Computed values

When monoclinic Li₃AlGa₂O₆ (space group C2/m) is calculated with DFT-PBEsol, the avg. NN distance at the Li site (6 neighbors) is 2.128 angstrom.